{"formula": "Y2ScInN4", "sg": "Cmmm", "case": "under an applied pressure of 7.5 GPa", "xc": "r²SCAN", "longest distance from Y to its first shell of neighbours [Å]": 2.351, "change in volume [%]": -3.807}
{"formula": "Mg3Y4Co2", "sg": "P2/m", "case": "+1.5% axial strain in the [100] direction", "xc": "r²SCAN", "longest distance from Y to its first shell of neighbours [Å]": 2.892, "mean transverse strain [%]": -0.536}